Task: estimate the r2SCAN+rVV10 result for tetragonal BeMgTe₄Zn₂ [I4̄2m].
Answer: cell volume V 445.4 Å³, number of atoms in the cell 16 and volume per atom 27.84 Å³

Q: What does PBEsol give for tetragonal AsNbS₄ [I4̄]?
A: The cell volume V is 306.1 Å³, the number of atoms in the cell is 12 and the volume per atom is 25.51 Å³.

Q: What does revPBE give for orthorhombic AgCu₂Ni₃Sn₂ [Pmm2]?
A: The cell volume V (Z = 1) is 118.3 Å³.

Task: estimate the r2SCAN+U result for monoclinic CuF₅Ni [C2].
Answer: cell volume V (28 atoms) 305.2 Å³ and volume per atom 10.90 Å³

Q: What does r2SCAN give for monoclinic Ge₆Li₃O₁₆Zn₃ [P2₁]?
A: The cell volume V (56 atoms) is 566.7 Å³.

Task: estimate the PBEsol result for trigonal Al₃In₅N₈ [P3m1].
Answer: cell volume V 216.9 Å³ and number of formula units Z 1

Task: estimate the RPBE result for hcp Hf [P63/mmc].
Answer: cell volume V (2 atoms) 46.28 Å³ and volume per atom 23.14 Å³

Task: estimate the HSE06 result for O3-LiMoO₂.
Answer: cell volume V (hexagonal axes) 105.4 Å³ and number of formula units Z 3

Task: estimate the HSEsol result for NbS [P-6m2].
Answer: cell volume V (Z = 1) 29.91 Å³

Q: What does HSEsol give for trigonal CdMgSe₂ [P3m1]?
A: The cell volume V is 107.7 Å³, the number of atoms in the cell is 4 and the volume per atom is 26.92 Å³.

Task: estimate the CHGNet 0.3.0 (machine-learned potential) result for GeTe [F-43m].
Answer: cell volume V 292.5 Å³ and number of formula units Z 4

Task: estimate the HSE06 result for 4H-Ag [P63/mmc].
Answer: cell volume V 71.02 Å³ and number of atoms in the cell 4

Q: What does PBE give for orthorhombic Ba₂Cr₂CuP₄ [Ibam]?
A: The cell volume V is 783.0 Å³ and the number of formula units Z is 4.

Q: What does B3LYP give for cubic Rh₃Th [Pm3̄m]?
A: The cell volume V is 72.12 Å³ and the number of atoms in the cell is 4.

Q: What does r2SCAN+rVV10 give for monoclinic BrO₂Rb₂ [C2/m]?
A: The cell volume V (Z = 2) is 279.1 Å³ and the volume per atom is 27.91 Å³.

Q: What does SevenNet-0+D3(BJ) (machine-learned potential) give for C6H12Cl2HgN4O3 [P-1]?
A: The cell volume V is 587.0 Å³ and the number of formula units Z is 2.

Task: estimate the PBE+U result for LiPbCrF6 [P-31c].
Answer: cell volume V 258.5 Å³ and number of formula units Z 2

Q: What does PET-MAD-S 1.6 (machine-learned potential) give for MgZr2O5 [Cmcm]?
A: The cell volume V is 430.7 Å³, the number of atoms in the cell is 32 and the volume per atom is 13.46 Å³.

Q: What does r2SCAN+rVV10 give for tetragonal BaMgSi₃ [I4̄m2]?
A: The cell volume V is 221.9 Å³ and the number of atoms in the cell is 10.

Q: What does PBE give for triclinic Al₅AsP₃Sb [P1]?
A: The cell volume V is 229.8 Å³, the number of formula units Z is 1 and the volume per atom is 22.98 Å³.

Task: estimate the MACE-MPA-0 (machine-learned potential) result for NaInSe2 [R-3m].
Answer: cell volume V (hexagonal axes, 12 atoms) 295.9 Å³

Q: What does PBEsol give for tetragonal Ba₂LiNaNb₄O₁₂ [I4/mmm]?
A: The cell volume V is 516.9 Å³ and the number of formula units Z is 2.

Task: estimate the PBEsol result for cubic Al₈Mg₃Ni₄ [Fm3̄m].
Answer: cell volume V 1724 Å³ and number of formula units Z 8

Q: What does HSE06+D3 give for tetragonal B₂C₂Ca [I4/mcm]?
A: The cell volume V (Z = 4) is 204.0 Å³.

Q: What does r2SCAN+SOC give for monoclinic InKS [P2₁/m]?
A: The cell volume V is 182.7 Å³, the number of formula units Z is 2 and the volume per atom is 30.45 Å³.

Q: What does PBEsol give for tetragonal CrGa₄Ti₄W [P4/m]?
A: The cell volume V (10 atoms) is 153.9 Å³.

Q: What does LDA give for tetragonal AgAl₂Se₄ [P4̄2m]?
A: The cell volume V is 166.7 Å³ and the number of atoms in the cell is 7.

Task: estimate the PET-OMat-S (machine-learned potential) result for orthorhombic C₂Hf₃N [Immm].
Answer: cell volume V (12 atoms) 147.0 Å³ and volume per atom 12.25 Å³

Q: What does r2SCAN give for trigonal AgCo₃CrSe₅ [P3m1]?
A: The cell volume V is 213.0 Å³ and the number of atoms in the cell is 10.

Task: estimate the r2SCAN result for monoclinic C₃W₄Y₂Zn₃ [C2/c].
Answer: cell volume V 702.2 Å³ and number of atoms in the cell 48

Q: What does SevenNet-0 (machine-learned potential) give for cubic O₄Zn₃ [Fd3̄m]?
A: The cell volume V (Z = 8) is 626.8 Å³.

Task: estimate the r2SCAN+U result for 3R-CuO₂Sc.
Answer: cell volume V (hexagonal axes, 12 atoms) 153.0 Å³ and volume per atom 12.75 Å³